| compound | space group | functional | result |
|---|---|---|---|
| WPtNi | P4/nmm | r2SCAN | cell volume (6 atoms) 83.77 Å³ |
| SrSnN2O8 | C2/m | SevenNet-l3i5 (machine-learned potential) | unit cell volume 301.4 Å³; number of atoms in the cell 24 |
| As12 Mg4 P6 S1 | I4̄3m, no. 217 | MACE-MPA-0 (machine-learned potential) | volume of the conventional unit cell (46 atoms) 1202 Å³ |
| CuPt-type In₀.₅Ga₀.₅P | - | PBEsol | unit-cell volume (hexagonal axes, 12 atoms) 272.5 Å³ |
| KBa2AlTe4 | I-42m | r2SCAN+rVV10 | unit cell volume 572.8 Å³; number of atoms in the cell 16 |
| KCs2P | Fm-3m | MN15 | unit cell volume 630.6 Å³; number of formula units Z 4 |
| Bi2 S3 Sb2 Te3 | C2/m, no. 12 | MACE-MPA-0+D3(BJ) (machine-learned potential) | unit cell volume 590.2 Å³; number of formula units Z 2 |
| Al1 Hf2 Mg1 Ni4 | P3̄m1, no. 164 | SevenNet-l3i5 (machine-learned potential) | volume of the conventional unit cell 120.4 Å³; number of formula units Z 1 |
| PdCo2Sn4 | R-3m | SevenNet-0 (machine-learned potential) | unit-cell volume (hexagonal axes, 21 atoms) 408.3 Å³; volume per atom 19.44 Å³ |
| Zn(H₂PO₂)₂·H₂O | P2₁/c, no. 14 | r2SCAN | unit cell volume 575.1 Å³; number of atoms in the cell 56; volume per atom 10.27 Å³ |
| Nb1 Sn1 Zr1 | I4/mmm, no. 139 | r2SCAN | unit cell volume (Z = 4) 255.0 Å³ |
| SrZrO3 | Pnma | HSE06 | unit cell volume (20 atoms) 275.8 Å³ |
| K1 Te1 Tl1 | Pnma, no. 62 | PET-MAD-S 1.6 (machine-learned potential) | cell volume 455.2 Å³; number of formula units Z 4 |
| D03 Fe₃Ga | Fm3̄m, no. 225 | PBE0 | cell volume V (Z = 4) 206.6 Å³ |
| AlCoPtNi | Pmm2 | EAM (force field) | conventional cell volume 52.30 Å³; number of atoms in the cell 4 |
| NaCl-type SnS | - | MACE-MPA-0 (machine-learned potential) | volume of the conventional unit cell 201.1 Å³; number of atoms in the cell 8 |
| Al1 Ga1 N4 Sc2 | R3m, no. 160 | PBEsol | unit cell volume (hexagonal axes) 240.3 Å³; number of atoms in the cell 24; volume per atom 10.01 Å³ |
| Co1 Ir1 Mg1 Zr1 | F4̄3m, no. 216 | PBEsol | unit cell volume 243.4 Å³; number of formula units Z 4; volume per atom 15.21 Å³ |
| Sr2HfSnO6 | I4/m | MACE-MPA-0 (machine-learned potential) | unit cell volume 275.3 Å³; number of atoms in the cell 20 |
| Ge1 Zr1 | Cmcm, no. 63 | PET-OMAD-S (machine-learned potential) | volume of the conventional unit cell 146.6 Å³; number of formula units Z 4; volume per atom 18.33 Å³ |
| MoRuIrO6 | P3m1 | r2SCAN | conventional cell volume (Z = 1) 87.70 Å³ |
| Cu2Al3 | P-3m1 | EAM (force field) | conventional cell volume (Z = 1) 68.62 Å³ |
| Rh2CuSb | Fm-3m | r2SCAN | cell volume 234.1 Å³; number of formula units Z 4; volume per atom 14.63 Å³ |
| Ag1 I3 O9 Pd1 | P1̄, no. 2 | PBE0 | volume of the conventional unit cell (Z = 2) 467.6 Å³ |